r2SCAN+rVV10 run on Rb2Mg3I8 (C2/m) finished: mean Bader basin volume (Rb) = 29.5 Å³, mean Bader basin volume (Mg) = 6.6 Å³, mean Bader basin volume (I) = 52.2 Å³
DD-RSH-CAM run on calcium orthostannate (Pbam), O vacancy, at (x, y, z) = (0.23, 0.05, 0), Wyckoff 4g (remark: further charges may be stable) finished: zero phonon line (hole capture at charge +1) = 3.92 eV, relaxation energy (hole capture at charge +1) = 1.20 eV, mean phonon energy (hole capture at charge +1) = 50 meV, lower bound on the Huang Rhys factor (hole capture at charge +1) = 23.8, classical barrier to nonradiative capture (hole capture at charge +1) = 1.55 eV, emission peak if radiative (hole capture at charge +1) = 2.72 eV
r2SCAN run on ZnUO4 (Cmmm) finished: electron mass (along c) = 7.2 m_e, electron mass (along b) = 8.6 m_e, electron mass (along a) = 32 m_e
HSE06+D3 run on FeSi-type RuGe finished: lattice constant a = 4.766 Å; vs measured: a = 4.846 Å (FeSi type, x-ray diffraction)
r2SCAN run on LaZnSn (P-6m2) finished: formation energy = -0.74 eV/atom
r2SCAN with hybrid band edges run on a-Mg0.6Zr0.4O1.4 on a Ga2AsP substrate (remark: a learned potential made the glass; this method failed its lab check) finished: electron barrier = 1.433 eV, hole barrier = 2.771 eV
r2SCAN run on silicon dioxide (Imma) finished: mean electron effective mass = 0.64 m_e; vs measured: SiO2 (amorphous): electron mass 0.5 m_e (film, tunnelling effective mass, thermally grown thin oxide, Fowler-Nordheim tunnelling)
r2SCAN run on RbSb2 (C2/m) finished: r2SCAN gap without the coupling = 0.65 eV
r2SCAN run on CuAuSi (F-43m) finished: theoretical band gap with spin-orbit coupling = 0.00 eV
PET-MAD-S 1.6+D3(BJ) (machine-learned potential) run on Nb2AsP (C2) finished: shear modulus (Hill average) = 98.42 GPa, Young's modulus (Hill average) = 246.9 GPa, Poisson's ratio (Hill average) = 0.255
GW (G0W0@r2SCAN) run on BeCu2GeS4 (I-4) finished: onset of strong absorption (10 per μm) = 2.631 eV, reflectance at 589 nm = 25.39 %, refractive index at 589 nm = 3.032, extinction coefficient at 589 nm = 0.012, refractive index at 193 nm = 2.465, extinction coefficient at 193 nm = 1.591
r2SCAN+rVV10 run on BaSr2Ge4Se (I4/mcm), neutral Se vacancy finished: change of the net moment by a vacancy = 0.00 μB
HSE06 run on LaLuCu2O2Se2 (P4mm), -2.4% axial strain in the [100] direction finished: theoretical smallest direct gap = 2.113 eV
HSE06 run on Na2AgCeBr8 (P-1) finished: theoretical least direct gap = 1.25 eV
mBEEF run on ZrPdSb(001) (Pnma), 7.9 Å thick film finished: density of states within about 0.2 eV of the Fermi level = 0.693 states/eV per atom
PBEsol run on VFe2Pd6 (Fmmm), -1% uniaxial strain along [001] (remark: doubtful) finished: net magnetic moment = 0.60 μB/atom